Cu2Ti2Co (P-3m1)
functional: EAM (force field)
volume of the unit cell: 71.92 Å³
number of atoms in the cell: 5

Ga2CdSiAs4 (I-4)
functional: r2SCAN+rVV10
volume of the conventional unit cell (16 atoms): 370.1 Å³
volume per atom: 23.13 Å³

Ir2Zr3Dy (Pmc21)
functional: r2SCAN meta-GGA
volume of the unit cell: 255.4 Å³
number of formula units Z: 2
volume per atom: 21.28 Å³

LuNbO4 (I41/amd)
functional: r2SCAN meta-GGA
volume of the unit cell (24 atoms): 338.0 Å³

MnFe7B4 (Cmm2)
functional: DFT (PBEsol)
volume of the conventional unit cell: 206.2 Å³
number of formula units Z: 2

B-Ta2O5
functional: PET-OMAD-S (machine-learned potential)
volume of the unit cell: 335.0 Å³
number of formula units Z: 4
volume per atom: 11.97 Å³

BeZnF4 (P3121)
functional: r2SCAN meta-GGA
cell volume (Z = 3): 227.5 Å³
volume per atom: 12.64 Å³

CdZn3 (Pmm2)
functional: DFT (PBEsol)
remark: doubtful: it relaxed to a cell whose proportions differ from the given one's by over 8%
volume of the unit cell: 61.21 Å³
number of formula units Z: 1

AlCu6Pt (P-6m2)
functional: PET-OMat-S (machine-learned potential)
unit cell volume: 101.7 Å³
number of formula units Z: 1

Ti2GeO5 (P21/c)
functional: r2SCAN+U
conventional cell volume (Z = 4): 376.0 Å³

Pd2Ca3Sr2 (P-1)
functional: r2SCAN meta-GGA
unit-cell volume: 229.1 Å³
number of atoms in the cell: 7

Cu2CaO3 (Pmmn)
functional: r2SCAN+U
unit cell volume (12 atoms): 145.0 Å³
volume per atom: 12.08 Å³

Au8CuMg2 (Immm)
functional: r2SCAN meta-GGA
unit cell volume: 382.1 Å³
number of formula units Z: 2
volume per atom: 17.37 Å³

orthorhombic CaZrO3 (Pnma)
functional: LAK
cell volume: 263.0 Å³
number of formula units Z: 4

AlNiRhTi (F-43m)
functional: r2SCAN+rVV10
unit cell volume (16 atoms): 212.4 Å³

Al2SeS (Pmn21)
functional: PET-MAD-S 1.6+D3(BJ) (machine-learned potential)
unit cell volume: 192.8 Å³
number of formula units Z: 2
volume per atom: 24.10 Å³

Al2Ru4NbTi (P4/mmm)
functional: GAM
volume of the conventional unit cell (8 atoms): 114.7 Å³

HfS2 (R-3m)
functional: r2SCAN meta-GGA
conventional cell volume (hexagonal axes): 234.7 Å³
number of formula units Z: 3
volume per atom: 26.08 Å³

La2Si2O7 (Cmc21)
functional: DFT (PBEsol)
unit cell volume: 497.4 Å³
number of formula units Z: 4
volume per atom: 11.30 Å³

Si4Ge2CSn (P3m1)
functional: r2SCAN meta-GGA
conventional cell volume (Z = 1): 159.4 Å³

AlY2Sc2N5 (R3m)
functional: DFT (PBEsol)
volume of the conventional unit cell (hexagonal axes): 355.3 Å³
number of atoms in the cell: 30

Al2CoPd6 (Fmmm)
functional: SevenNet-0 (machine-learned potential)
remark: doubtful: it relaxed to a cell whose proportions differ from the given one's by over 8%
unit cell volume (36 atoms): 522.9 Å³

AlIn3Se6 (R3)
functional: HSE12s+SOC
cell volume (hexagonal axes): 722.3 Å³
number of formula units Z: 3
volume per atom: 24.08 Å³

S2O3F2 (P1)
functional: r2SCAN+D4
unit-cell volume (Z = 1): 105.3 Å³
volume per atom: 15.04 Å³

HfAlB4 (Pmmm)
functional: DFT (PBEsol)
cell volume: 54.60 Å³
number of formula units Z: 1

TcRuBr6 (P-31m)
functional: r2SCAN+rVV10
unit-cell volume (Z = 1): 217.8 Å³

In2PAs (R3m)
functional: MACE-MPA-0+D3(BJ) (machine-learned potential)
unit cell volume (hexagonal axes, 12 atoms): 326.8 Å³
volume per atom: 27.23 Å³

Pb2SnHf3O9 (P-3m1)
functional: r2SCAN meta-GGA
remark: doubtful
unit-cell volume (15 atoms): 211.7 Å³
volume per atom: 14.11 Å³

FeNiB (Ima2)
functional: PET-OMat-S (machine-learned potential)
volume of the conventional unit cell (Z = 4): 107.0 Å³

UPt3 (P63/mmc)
functional: r2SCAN meta-GGA
remark: doubtful
volume of the conventional unit cell (8 atoms): 142.7 Å³

Zr2V (P6/mmm)
functional: SOGGA
conventional cell volume (Z = 1): 56.20 Å³
volume per atom: 18.73 Å³

PtCrPaO6 (P-31c)
functional: r2SCAN meta-GGA
cell volume (Z = 2): 210.4 Å³